Calculated properties

OFR2 predicts that CaC2-type LuC2 (I4/mmm) has a unit cell volume of 74.88 Å³, a number of atoms in the cell of 6 and a volume per atom of 12.48 Å³.
DFT (r2SCAN) gives Sm5Pt2Pb (I4/mcm) a unit cell volume (Z = 4) of 879.4 Å³.
DFT (PBE) predicts that TaVO5 (tantalum vanadium oxide) (I4mm) has a unit cell volume (14 atoms) of 239.9 Å³ and a volume per atom of 17.13 Å³.
DFT (r2SCAN) gives LiAgSe (Pmn21) a unit cell volume of 120.6 Å³ and a number of atoms in the cell of 6.